{"formula": "cubic TiSnPb2O6", "sg": "Fm-3m", "case": "(001) plane strained biaxially by +1.5%", "xc": "GGA-PBEsol", "conduction-band effective mass [m_0]": 0.27}